First-principles data

We ran r2SCAN on Ag5BF8 (I-4) and found that its volume is 14.7 Å³ per atom. We ran r2SCAN on Mg14CuSn (P-6m2) and found that its lightness (L*) is 95, its CIELAB a* is 0.00, its yellowness (b*) is 0.00 and its metric chroma C*ab is 0.00. We ran r2SCAN shifted to the HSE06 gap on YSiO (R-3m) and found that its long-wavelength index of refraction is 3.00, its optical permittivity ε_opt is 8.97, its refractive index at 589 nm is 3.60, its long-wavelength refractive-index anisotropy is 0.234, its birefringence Δn at 589 nm is 0.621 and its direct absorption onset at α = 1 μm⁻¹ is 1.73 eV. When MnNbZr (Imma) is calculated with r2SCAN, the formation energy per atom is -0.04 eV atom⁻¹. When Rh2Pt9Zn (P4/mmm) is calculated with r2SCAN, the density of states at the Fermi level is 1.28 per eV per atom. When Fe5Nb (F-43m) is calculated with r2SCAN, the imaginary part of the dielectric constant due to interband transitions at 3 eV is 19 and the imaginary part of the dielectric constant due to interband transitions at 5 eV is 9.3. We ran r2SCAN+rVV10 on AcRbTe2 (Fm-3m) and found that its formation energy per atom is -1.56 eV atom⁻¹. We ran r2SCAN on Au5Ag5Rb2 (Pmmm) and found that its magnetization M is 0.00 Bohr magnetons per atom. We ran r2SCAN on Ho2O2S (P-3m1) and found that its average on-site harmonic force constant for holmium is 228 N/m, its average on-site harmonic force constant for oxygen is 182 N/m and its average on-site harmonic force constant for sulfur is 123 N/m. We ran r2SCAN on Hf2ScYAs4 (P2/m) and found that its average imaginary part of the interband relative permittivity (800–2500 nm) is 7.6. We ran r2SCAN0 on CaOF (C2/m) and found that its calculated largest Eg near the Fermi energy is 6.947 eV and its calculated energy of the lowest unoccupied state relative to the highest occupied state is 6.947 eV. We ran LDA on CO2 (R-3c) (under an applied pressure of 3 GPa) and found that its lowest optical-branch frequency at the BZ center (negative for an imaginary mode) is 31.94 cm^-1. We ran r2SCAN on YTi2Si2 (I4/mmm) and found that its number of electrons in occupied 4d states per Y atom is 2.1, its centre of gravity of the occupied Y 4d states with respect to the Fermi energy is -2.29 eV, its number of electrons in occupied 3d states per Ti atom is 2.9, its centre of gravity of the occupied Ti 3d states with respect to the Fermi energy is -1.44 eV, its number of electrons in occupied 3p states per Si atom is 3.2 and its centre of gravity of the occupied Si 3p states with respect to the Fermi energy is -2.80 eV. We ran r2SCANh on VRhCa2O6 (P2_1/c) and found that its calculated smallest valence-to-conduction band separation at the same k-point is 1.44 eV, its density ρ is 5.08 g cm⁻³ and its energy relative to the most stable decomposition products is 77 meV atom⁻¹. We ran PET-OMat-S (machine-learned potential) on AgBSSe (I2_12_12_1) and found that its θD from the mean sound velocity is 292.2 K. When the Ge 3d XPS peak of Ag2GeO3 (P2_12_12_1) (reference: germanium, in space group 227) is calculated with r2SCAN, the binding energy relative to the valence band maximum is 29.68 eV, the XPS binding energy shift is 0.32 eV, the initial-state contribution to the core-level shift is -0.43 eV and the final-state contribution to the core-level shift is 0.75 eV.